DFT results

formula & space group & method & remark & total magnetic moment per formula unit [μB] \\
\hline
LaFe4Sb12 & Im-3 & DFT-PBE & - & 0.98 \\
C$_3$H$_6$PN & P2$_1$/m, monoclinic & r2SCAN+D4 & - & 0.00 \\
Zn2VS4 & I-4 & optPBE-vdW & another spin order may be lower & 1.00 \\
AgRhO$_3$ & Pmma, orthorhombic & DFT-r2SCAN & - & 0.00 \\
DyIr2Si2 & I4/mmm & r2SCAN+SOC & other calculations of this phase find no net moment & 4.69 \\
Rb$_2$CdFeF$_6$ & P4/mmm, tetragonal & PBE+U & - & 0.00 \\
Ba$_2$Hg$_3$ & Immm, orthorhombic & r2SCAN+rVV10 & - & 0.00 \\
Dion–Jacobson RbSr$_2$Nb$_3$O$_{10}$ & - & DFT-PBE & - & 0.00 \\
CuMoFe2Pt4 & P4/mmm & PBEsol+SOC & another spin order may be lower & 6.63 \\
La$_2$NiN$_2$ & I4/mmm, tetragonal & DFT-r2SCAN & - & 0.00 \\
Mn$_{23}$C$_6$ & Fm$\bar{3}$m, cubic & DFT-r2SCAN & - & 8.45 \\
Ba2N & R-3m & DFT-r2SCAN & - & 0.00 \\
GdNb$_6$Sn$_5$ & R$\bar{3}$m, rhombohedral & PBE+U & another spin order may be lower & 6.98 \\
Ir3Pt2B & R3m & DFT-r2SCAN & - & 0.00 \\
layered LiRhO$_2$ & R$\bar{3}$m, rhombohedral & DFT-r2SCAN & - & 0.00 \\
Cr2Rh2O7 & Fd-3m & PBE+U & another spin order may be lower & 4.00 \\
Nb$_6$GaAs & Pm$\bar{3}$, cubic & r2SCAN+rVV10 & - & 0.00 \\
molybdenum tribromide (MoBr$_3$) & R$\bar{3}$c, rhombohedral & r2SCAN+rVV10 & not the ground state & 3.0 \\
CuIn$_2$GeO$_6$ & P2$_1$/c, monoclinic & DFT-r2SCAN & - & 0.00 \\
europium(III) fluoride (EuF$_3$) & Pnma, orthorhombic & DFT-PBE & - & 6.0 \\
BaAl$_2$Ge & Amm2, orthorhombic & DFT-r2SCAN & - & 0.00 \\
Tl2Hg2Se3S & P1 & r2SCAN+rVV10 & - & 0.00 \\
orthorhombic dysprosium orthoferrite & - & B3LYP & in its own antiferromagnetic order; 4f moments left out & 0.00 \\
green phase BaYb$_2$CuO$_5$ & - & PBE+D3 & - & 1.03 \\